Q: What does PBEsol give for Ti4CAs2N (space group P-3m1) (on the lattice of Ti4CSb2N)?
A: The bulk resistivity at room temperature is 44 μΩ-cm.

Q: What does r2SCAN give for the radium cadmium osmium oxide Ra2CdOsO6 (space group Fm-3m, #225)?
A: The formation energy per atom is -2.0 eV per atom.

Task: estimate the PBE0 result for ordered Mg0.25Cd0.25Hg0.5Se (space group I-42m, #121) ([100] axis strained by +1.6%, remaining dimensions unchanged).
Answer: wavenumber of the lowest-lying optical phonon at the Brillouin zone centre (negative if imaginary) 26.69 1/cm

Task: estimate the HSE06 result for the Sc-Pt-Al compound ScPtAl (space group P-62m, #189) (fixed ScPtGa cell).
Answer: computed energy gap 0.0 eV

Q: What does r2SCAN+rVV10 give for F-43m GaP (110) covered by Im-3m K (110) (remark: this method failed a lab check: work of separation)?
A: The work of interfacial separation is 0.774 J/m^2.

Task: estimate the r2SCAN with HSE06 band edges result for a substitutional Zr impurity at the Sm site in triclinic SmBO3 (site multiplicity 2, Wyckoff letter i, coordinates 0.44, 0.22, 0.81).
Answer: free-to-bound emission linewidth at 300 K (hole capture in charge state 0) 0.74 eV

Task: estimate the r2SCAN result for MgLa3S (space group Pmmm).
Answer: average DOS within approximately ±0.2 eV of the Fermi level 0.891 states/eV per atom, VRH shear modulus G 15.24 GPa, VRH Young's modulus 39.34 GPa and aggregate compressional wave velocity VP 3.305 km s⁻¹

Task: estimate the r2SCAN+rVV10 result for VCuP2S6 (space group P1, #1) (remark: the magnetic order is undecided).
Answer: largest site-resolved magnetic moment 1.72 μ_B, magnetic polarization J 0.12 T and magnetic energy difference ΔE = E_other − EFM (lowest-energy other order) 1 meV per magnetic atom

Task: estimate the r2SCAN+rVV10 result for Al(001) on Ti-ended Ti5Si3(0001) (Mn5Si3 structure).
Answer: interfacial distance 1.31 Å

Task: estimate the r2SCAN+rVV10 result for the nickel telluride Ni3Te2 (space group P2_1/m, #11).
Answer: largest site-resolved magnetic moment 0.16 μ_B, magnetic polarization J 0.04 T and modulus of the electron spin polarization P(EF) 24 %

Task: estimate the SevenNet-0 (machine-learned potential) result for Sr5Bi2OS (space group P4/mmm).
Answer: wavenumber of the lowest-lying optical phonon at the Brillouin zone centre (negative if imaginary) -111.0 1/cm

Task: estimate the rev-vdW-DF2 result for substitutional Pb (14-fold site) in delta-Cr (1 of 32 replaced) (remark: doubtful: it includes the strain energy of another functional's geometry).
Answer: substitutional energy 3.4 eV

Task: estimate the r2SCAN with HSE06 band edges result for a substitutional Al impurity at the Si site in LiSi2N3 (space group Cmc2_1, #36) (in the growth environment that most promotes this defect) (remark: further charges may be stable).
Answer: formation energy in the 0 charge state with the Fermi level at the valence band maximum 1.73 eV and formation energy in the -1 charge state with the Fermi level at the valence band maximum 3.03 eV

Q: What does r2SCAN give for the Mg-Ni-Sn compound Mg5Ni6Sn (space group Cmmm, #65)?
A: The average Bader volume of Mg is 5.4 Å3, the average Bader volume of Ni is 20.3 Å3 and the average Bader volume of Sn is 19.2 Å3.

Q: What does r2SCAN give for the Mg-Pd-Ag-Sn compound MgPdAgSn (space group F-43m, #216)?
A: The Mg–Ag nearest-neighbor distance is 2.85 Å, the Mg–Pd nearest-neighbor distance is 2.85 Å and the Pd–Sn nearest-neighbor distance is 2.85 Å.

Task: estimate the HSE06 result for TiSi(101)/Si(001) interface with C substituted for Si (1.69×10¹⁴/cm²) (remark: another sort of site lies lower; a lone dopant may differ; an idealized interface; the same calculation in r2SCAN failed its lab check).
Answer: energy with respect to the main interfacial site when replacing Si in the silicon interior 0.20 eV, substitutional impurity energy in the third atomic plane of silicon, referenced to the principal interface site 0.14 eV, E_rel (substitutional, Si atomic layer 2, main interface site = 0) 0.00 eV, energy difference, interfacial interstitial minus principal interface site -0.50 eV and substitutional impurity energy on the silicon site in the bulk region of TiSi, referenced to the principal interface site 0.77 eV

Q: What does r2SCAN give for RhY2SbO7 (space group Imma, #74)?
A: The frequency ω of the strongest infrared-active mode is 414 1/cm, the maximum IR mode intensity is 1254 km/mol, the total infrared absorption intensity is 8278 km/mol and the ωLO,max is 770 1/cm.

Task: estimate the anisotropic Eliashberg theory in r2SCAN result for Sc2InSe4 (space group Cmcm).
Answer: anisotropic Eliashberg Tc (r2SCAN, with any spin-orbit correction) 0.1 K

Task: estimate the r2SCAN result for the (331) surface of Ag2Ir2O7 (space group Fd-3m).
Answer: surface energy σ 1.3 J/m^2

Task: estimate the HSE06 result for a random mixed crystal of Cu2CdSnTe3S (space group I-42m, #121).
Answer: Ec(k) − E_VBM at zone-boundary k = (0.5, 0.5, 0) 0.89 eV

Q: What does r2SCAN give for VPdAu (space group C2/c)?
A: The formation energy per atom is -0.2 eV per atom.

Task: estimate the r2SCAN result for the Ti-Ta-Pb compound Ti2TaPb (space group P4/mmm, #123).
Answer: abs(CQ) for Ta 2485 MHz, position of the highest-frequency peak in the tantalum NQR spectrum 532 MHz, Vzz at the Pb nucleus -16.3 ×10²¹ V/m² and (Vxx − Vyy)/Vzz at the Pb site 0.00

Task: estimate the r2SCAN+rVV10 result for ordered Mg0.5Cd0.5Se (space group Cm, #8) (at 300 kelvin).
Answer: percentage ratio of third-order to harmonic forces under classical thermal sampling 23, four-phonon scattering as a percentage of all scattering of heat-carrying phonons 19 and coherence contribution to lattice thermal conductivity in percent 2

Task: estimate the r2SCAN result for BiRuF6 (space group R-3).
Answer: B/G 1.49, longitudinal speed of sound 2.67 km s⁻¹, S-wave velocity VS 1.59 km s⁻¹, average sound speed v_avg 1.76 km s⁻¹, Debye temperature TD 212 K and minimum lattice thermal conductivity κ_min 0.53 W m⁻¹ K⁻¹

Q: What does HSE06 give for the N-N pair (N_P–N_P) in 3C-GaP?
A: The net magnetic moment of the defect with charge 0 is 0 μ_B and the net magnetic moment of the defect with charge -1 is 1 μ_B.

Q: What does r2SCAN give for Hf2InAl (space group P4/mmm)?
A: The per-atom electron population of the occupied Al(3p) states is 2.2 and the band center ε_3p − EF of occupied Al states is -3.03 eV.

Task: estimate the r2SCAN+U result for the potassium gadolinium copper fluoride KGdCu2F8 (space group I422, #97).
Answer: net magnetization 0.0 μ_B/atom

Q: What does r2SCAN+rVV10 give for the lanthanum zinc selenide La2ZnSe (space group Cmcm, #63)?
A: The cell volume per atom is 28 Å³ per atom.

Q: What does r2SCAN give for AgGeSb2 (space group I-42d, #122)?
A: The computed energy gap is 0.0 eV.

Q: What does r2SCAN+rVV10 give for MoTeS on ZrSe2?
A: The interface binding energy is 15.7 meV/Å², the interlayer distance is 3.34 Å and the interface dipole is 0.00766 eV.

Q: What does PBEsol give for the (001) surface of Co4AgSe8 (space group F-43m) (5.0 Å film)?
A: The E_vac − EF is 4.9 eV.

Q: What does MACE-MPA-0 (machine-learned potential) give for ordered MgCo5As1.5P0.5 (space group C2, #5)?
A: The formation energy per atom is -0.2 eV per atom.